Computed values

Calculations on Ag1 F6 Ga1 K2 (Fm-3m, #225) with r2SCAN shifted to the HSE06 gap yield an onset of direct absorption at 10 per μm of 7.65 eV, a direct absorption at 589 nm of 0.00 per μm and an efficiency of an ideal solar cell 0.5 μm thick by direct absorption of 0.0 %.

Calculations on H6 Ru1 Sr2 (Fm-3m, #225) with r2SCAN shifted to the HSE06 gap yield an onset of direct absorption at 10 per μm of 5.21 eV, a direct absorption at 589 nm of 0.00 per μm and an efficiency of an ideal solar cell 0.5 μm thick by direct absorption of 0.0 %.

With r2SCAN+rVV10 shifted to the HSE06 gap, we obtain for Cl6 Fr2 La1 Na1 (Fm-3m, #225) an onset of direct absorption at 10 per μm of 6.68 eV, a direct absorption at 589 nm of 0.00 per μm and an efficiency of an ideal solar cell 0.5 μm thick by direct absorption of 0.0 %.

Calculations on B1 K1 Mg1 O3 (P213, #198) with r2SCAN shifted to the HSE06 gap yield an onset of direct absorption at 10 per μm of 7.65 eV, a direct absorption at 589 nm of 0.00 per μm and an efficiency of an ideal solar cell 0.5 μm thick by direct absorption of 0.0 %.

Calculations on Ba2DyBiO6 (Fm-3m) with r2SCAN shifted to the HSE06 gap yield an onset of direct absorption at 10 per μm of 4.61 eV, a direct absorption at 589 nm of 0.00 per μm and an efficiency of an ideal solar cell 0.5 μm thick by direct absorption of 0.0 %.

Calculations on La4 O4 Te3 (Amm2, #38) with r2SCAN shifted to the HSE06 gap yield an onset of direct absorption at 10 per μm of 1.61 eV and an efficiency of an ideal solar cell 0.5 μm thick by direct absorption of 29.6 %.

With r2SCAN shifted to the HSE06 gap, we obtain for Ag1 Nb1 O3 (Pm-3m, #221) an onset of direct absorption at 10 per μm of 3.26 eV, a direct absorption at 589 nm of 0.00 per μm and an efficiency of an ideal solar cell 0.5 μm thick by direct absorption of 3.8 %.

With r2SCAN shifted to the HSE06 gap, we obtain for Ca1 O6 Ta2 (Pm-3, #200) an onset of direct absorption at 10 per μm of 4.70 eV, a direct absorption at 589 nm of 0.00 per μm and an efficiency of an ideal solar cell 0.5 μm thick by direct absorption of 0.0 %.

With r2SCAN shifted to the HSE06 gap, we obtain for Nd3 O12 Sb5 (I-43m, #217) an onset of direct absorption at 10 per μm of 4.29 eV, a direct absorption at 589 nm of 0.00 per μm and an efficiency of an ideal solar cell 0.5 μm thick by direct absorption of 0.0 %.

With r2SCAN+rVV10 shifted to the HSE06 gap, we obtain for Br5 Cu1 Tl1 (C2/c, #15) an onset of direct absorption at 10 per μm of 1.69 eV and an efficiency of an ideal solar cell 0.5 μm thick by direct absorption of 23.4 %.

With r2SCAN shifted to the HSE06 gap, we obtain for Be3 Cd4 O12 S1 Si3 (P-43n, #218) an onset of direct absorption at 10 per μm of 5.32 eV, a direct absorption at 589 nm of 0.00 per μm and an efficiency of an ideal solar cell 0.5 μm thick by direct absorption of 0.0 %.

With r2SCAN shifted to the HSE06 gap, we obtain for Cr1 H6 Li1 Na2 (Fm-3m, #225) an onset of direct absorption at 10 per μm of 5.77 eV, a direct absorption at 589 nm of 0.00 per μm and an efficiency of an ideal solar cell 0.5 μm thick by direct absorption of 0.0 %.

With r2SCAN shifted to the HSE06 gap+SOC, we obtain for elpasolite Cs2NaBiBr6 an onset of direct absorption at 10 per μm of 3.37 eV, a direct absorption at 589 nm of 0.00 per μm and an efficiency of an ideal solar cell 0.5 μm thick by direct absorption of 1.7 %.

Calculations on cubic HfO2 with r2SCAN shifted to the HSE06 gap yield an onset of direct absorption at 10 per μm of 6.24 eV, a direct absorption at 589 nm of 0.00 per μm and an efficiency of an ideal solar cell 0.5 μm thick by direct absorption of 0.0 %.

Calculations on Cu3 F12 K2 Rh1 (C2, #5) with r2SCAN shifted to the HSE06 gap yield an onset of direct absorption at 10 per μm of 1.64 eV and an efficiency of an ideal solar cell 0.5 μm thick by direct absorption of 27.5 %.